[DFT (r2SCAN)] Rb4Cd2PbSn (Amm2): field gradient Vzz (Cd) = -23.6 ×10²¹ V/m², field gradient's asymmetry (Cd) = 0.25, field gradient Vzz (Pb) = 13.4 ×10²¹ V/m², field gradient's asymmetry (Pb) = 0.96, field gradient Vzz (Sn) = -4.66 ×10²¹ V/m², field gradient's asymmetry (Sn) = 0.76